Calculated properties

compound & symmetry & theory & result \\
\hline
La4Ag3Li & Pmm2 & r2SCAN & cell volume 231.1 Å³; number of formula units Z 1 \\
YCuIn & No. 189 & r2SCAN+D3(BJ) & cell volume (Z = 3) 184.9 Å³ \\
B2 TiOs & Pm-3m & PBE & cell volume (2 atoms) 29.64 Å³ \\
Ti₄GeC₂Se & No. 187 & PBEsol & cell volume 104.5 Å³; number of atoms in the cell 8; volume per atom 13.06 Å³ \\
Fr₂WOCl₅ & No. 107 & PET-MAD-S 1.6 (machine-learned potential) & cell volume 536.9 Å³; number of formula units Z 2 \\
La₂FeNiSi₂ & No. 115 & r2SCAN & cell volume 121.9 Å³; number of atoms in the cell 6 \\
Mg2Cd2AsSe2I & P1 & PET-OMat-S (machine-learned potential) & cell volume 247.1 Å³; number of formula units Z 1 \\
Lu2BiO4Br & P4mm & r2SCANh & cell volume 133.6 Å³; number of formula units Z 1 \\
Ir₃Si & No. 221 & AM05 & cell volume 54.15 Å³; number of atoms in the cell 4; volume per atom 13.54 Å³ \\
MnGeP₂ chalcopyrite & - & PBE & cell volume 325.3 Å³; number of atoms in the cell 16 \\
FeCo3Ni3Ge & P4mm & PBEsol & cell volume (8 atoms) 85.90 Å³ \\
CuO & No. 194 & r2SCAN & cell volume 151.9 Å³; number of formula units Z 6 \\
Ti₂FeIr₂PtAl₂ & No. 115 & MACE-MPA-0 (machine-learned potential) & cell volume 113.5 Å³; number of formula units Z 1 \\
inverse perovskite La₃InN & - & LAK & cell volume (Z = 1) 142.5 Å³ \\
rock-salt InTe & - & r2SCAN+rVV10 & cell volume 237.2 Å³; number of atoms in the cell 8 \\
Hf₃ZrP₄ & No. 156 & r2SCAN & cell volume 145.2 Å³; number of formula units Z 1; volume per atom 18.15 Å³ \\